Calculated properties

Rb2CaV2O7 in P21/c / r²SCAN / average QTAIM atomic volume of Rb: 25.8 Å³ / average QTAIM atomic volume of Ca: 12.1 Å³ / average QTAIM atomic volume of V: 7.5 Å³ / average QTAIM atomic volume of O: 17.9 Å³
SnInIr2 in P4/mmm / LDA / formation energy from the elements: -0.07 eV per atom